rhombohedral ThB₂N in #166 by DFT-PBEsol -> density 9.49 g/cm³, energy above competing phases 185 meV/atom, states at Fermi level 0.31 per eV per atom
monoclinic Si₅As₂ in #12 by DFT-r2SCAN -> density 3.10 g/cm³, energy above competing phases 35 meV/atom, cohesive energy 4.19 eV/atom
orthorhombic ZrTi₂Ni₄Si₄ in #71 by DFT-r2SCAN -> density 6.115 g/cm³, mean distance to the nearest neighbour 2.394 Å, lattice constant a 3.719 Å, lattice constant b 6.370 Å, lattice constant c 12.24 Å, mean distance from Ti to its 6 nearest neighbours 2.675 Å
monoclinic Ba₃CaRh₂O₉ in #15 by DFT-r2SCAN -> density 6.06 g/cm³
trigonal LuHfPO₂ in #156 by r2SCAN+rVV10 -> density 9.49 g/cm³, energy above competing phases 76 meV/atom, cohesive energy 7.07 eV/atom
orthorhombic TaNbPd₄ in #65 by DFT-r2SCAN -> density 12.22 g/cm³, mean distance to the nearest neighbour 2.742 Å, mean distance from Ta to its 10 nearest neighbours 2.762 Å, mean distance from Nb to its 10 nearest neighbours 2.763 Å
FeSi-type RuSi in P213 by DFT-r2SCAN -> density 8.24 g/cm³, energy above competing phases -77 meV/atom, cohesive energy 6.14 eV/atom [measured: density = 8.25 g/cm³ (FeSi type)]
Sr4Cd3Si5 in P-6m2 by DFT-r2SCAN -> density 4.41 g/cm³, energy above competing phases 53 meV/atom, cohesive energy 3.20 eV/atom, states at Fermi level 0.23 per eV per atom
cubic Fe₄Mn₈In₃Ga in #221 by DFT-PBEsol -> density 8.401 g/cm³, mean distance to the nearest neighbour 2.543 Å, lattice constant a 5.971 Å, mean distance from the Mn site to its 14 nearest neighbours 2.757 Å
hexagonal Ti₄SnSb in #187 by DFT-r2SCAN -> density 6.57 g/cm³, energy above competing phases 62 meV/atom, cohesive energy 4.49 eV/atom, states at Fermi level 0.60 per eV per atom
rhombohedral NbMo₄ in #166 by DFT-r2SCAN -> density 9.871 g/cm³, mean distance to the nearest neighbour 2.734 Å, lattice constant a 4.494 Å, lattice constant c 13.76 Å, mean distance from the Nb site to its 14 nearest neighbours 2.934 Å
WGa in C2/m by DFT-r2SCAN -> density 12.07 g/cm³, energy above competing phases 84 meV/atom, cohesive energy 5.38 eV/atom, states at Fermi level 0.27 per eV per atom